Calculated properties

Pd3V2S8 [No. 55] by DFT (r2SCAN) → cell volume (26 atoms) 502.3 Å³
LiMgBN2 [No. 119] by PET-OMAD-S (machine-learned potential) → cell volume (Z = 2) 126.6 Å³, volume per atom 12.66 Å³
Cs2PdSb2 [No. 63] by r2SCAN+rVV10 → cell volume 768.2 Å³, number of atoms in the cell 20
YLuMg2P2O2 [No. 10] by MACE-MPA-0+D3(BJ) (machine-learned potential) → cell volume 268.0 Å³, number of atoms in the cell 16
FeCo2Mn [No. 12] by DFT (r2SCAN) → cell volume (8 atoms) 94.80 Å³
Cu5S4Se [R3m] by vdW-DF-C09 → cell volume (hexagonal axes) 537.5 Å³, number of formula units Z 3
LiMn2N2 [No. 166] by DFT (r2SCAN) → cell volume (hexagonal axes, 15 atoms) 147.2 Å³, volume per atom 9.810 Å³
Ru2RhAl3 [Pmmm] by DFT (PBE) → cell volume 162.2 Å³, number of atoms in the cell 12
KC2 [No. 194] by r2SCAN+rVV10 → cell volume (18 atoms) 425.3 Å³, volume per atom 23.63 Å³
HgZn2S2Se [No. 44] by Stillinger-Weber (force field) → cell volume 270.1 Å³, number of atoms in the cell 12, volume per atom 22.51 Å³
CrPt2Pd [P4/mmm] by DFT (LDA) → cell volume (Z = 1) 55.65 Å³, volume per atom 13.91 Å³
ordered In0.4Al0.6As0.2P0.8 [No. 160] by r2SCAN+SOC → cell volume (hexagonal axes, 30 atoms) 689.9 Å³
Pb2HfTiS6 [No. 25] by PBEsol+U (remark: doubtful: it relaxed to a cell whose proportions differ from the given one's by over 8%) → cell volume 236.5 Å³, number of formula units Z 1
Cd2ScGe [No. 123] by rVV10 → cell volume (4 atoms) 82.64 Å³
CoTeBr [No. 160] by LDA+U → cell volume (hexagonal axes) 196.4 Å³, number of formula units Z 3
CsSr5N10 [No. 123] by r2SCAN+rVV10 → cell volume 282.7 Å³, number of atoms in the cell 16